Calculations on the La-Rh-Al compound LaRhAl6 [P4/mmm] with r2SCAN (remark: metallic, and in good metals electrons carry most of the heat) yield a bulk over shear modulus of 1.65, a longitudinal sound speed of 6.24 km/s, a transverse sound speed of 3.61 km/s, a mean sound speed of 4.01 km/s, a Debye temperature of 445 K and a minimum lattice thermal conductivity of 1.0 W/(m K). Calculations on the (100) facet of Y-Mg-Cu compound Y5MgCu4 [P4/mmm] (top layer Cu (out of MgCu4), then 5 Y) with r2SCAN yield a work function of 3.54 eV. With r2SCAN+rVV10, we obtain for cesium tin niobium chloride (Cs2SnNb6Cl18) [R-3] a formation energy of -1.72 eV/atom. Calculations on the (010) facet of Sc-Ni-Zn compound Sc2Ni2Zn [Immm] (10.2 Å thick film) with r2SCAN+rVV10 yield a surface energy of 2.07 J/m2. Calculations on the Sr-Ca-Zn compound Sr4CaZn [P4/mmm] (under biaxial strain of -1.2% in the (001) plane) with r2SCAN yield a density of states within about 0.2 eV of the Fermi level of 1.154 states/eV per atom, an energy relative to the unstrained cell of 1.079 meV/atom and a mean in-plane stress, positive in tension of -0.350 GPa. With r2SCAN+rVV10, we obtain for TlNdSe2 [R-3m] (remark: 4f levels left out) an energy above hull of 0.0 meV/atom, a density of 6.92 g/cm³ and a formation energy with spin-orbit coupling of -1.551 eV/atom. With r2SCAN, we obtain for the Ag-Al compound Ag5Al7 [Amm2] a resistivity times mean free path along worst axis of 14.0 ×10⁻¹⁶ Ω m². Calculations on strontium cobalt fluoride (SrCoF6) [R-3m] (+1.5% uniaxial strain parallel to [1-100]) with PBEsol yield a density of states within about 0.2 eV of the Fermi level of 0.778 states/eV per atom, a spin polarisation near the Fermi level of -99.97 % and a largest spin moment on one atom of 0.735 μB. With r2SCAN, we obtain for silver copper vanadium telluride (Ag3Cu3V2Te8) [R3m] a net magnetic moment of 0.00 μB/atom. With r2SCAN + spin-orbit coupling, we obtain for Sr3Ca3As4P2 [P-62m] (remark: The undoped crystal's own electrons and holes change the coefficient by 10 μV/K or more up to 10¹⁹ per cm³ at 600 K and up to 10²⁰ at 900 K, and the second set's often at heavier doping and lower temperature too. Those values, of which some even have their sign reversed, hang on the gap, and on giving electrons and holes the same relaxation time. r2SCAN usually makes a gap too narrow. HSE06 gives these bands a gap of 0.65 eV) a undoped conductivity over relaxation time (a, 300 K) of 0.00077 ×10¹⁸ per Ω m s, a undoped conductivity over relaxation time (a, 600 K) of 0.061 ×10¹⁸ per Ω m s, a undoped conductivity over relaxation time (a, 900 K) of 0.35 ×10¹⁸ per Ω m s, a undoped conductivity over relaxation time (c, 300 K) of 0.0051 ×10¹⁸ per Ω m s, a undoped conductivity over relaxation time (c, 600 K) of 0.44 ×10¹⁸ per Ω m s and a undoped conductivity over relaxation time (c, 900 K) of 2.7 ×10¹⁸ per Ω m s. Calculations on Bi3AsTe6 [R3m] with r2SCAN+rVV10 yield an electron density of states mass of 0.30 m_e, an effective density of conduction states at 300 K of 4.1e+18 per cm³, a distance to the next conduction band of 0.29 eV, a hole mass of 0.30 m_e, a hole density of states mass of 0.39 m_e and an effective density of valence states at 300 K of 6.2e+18 per cm³. Calculations on TiMnAl2 [P4/mmm] with r2SCAN yield a magnetisation of 0.56 T and a spin polarisation at Fermi level of -28 %. Calculations on La3Ni2Ru [P4/mmm] with r2SCAN yield a nearest neighbours (La–Ni) of 3.02 Å and a nearest neighbours (La–Ru) of 3.06 Å. Calculations on the V-Cr compound VCr7 [I4/mmm] with PET-OMat-S (machine-learned potential) yield a shear modulus (Hill average) of 106.6 GPa, a Young's modulus (Hill average) of 274.6 GPa, an elastic constant C11 of 350.0 GPa, an elastic constant C12 of 185.8 GPa, an elastic constant C13 of 113.8 GPa and an elastic constant C33 of 421.1 GPa. With r2SCAN, we obtain for Ti2FeRh2CuAl2 [P-4m2] a mean spins with what they induce (Fe) of 0.96 μB. Calculations on ordered Hg0.5Zn0.5S0.5Se0.5 [R3m] with HSE06 yield a lattice constant a of 4.086 Å, a lattice constant c of 61.05 Å, a density of 6.382 g/cm³ and a mean distance to the nearest neighbour of 2.465 Å.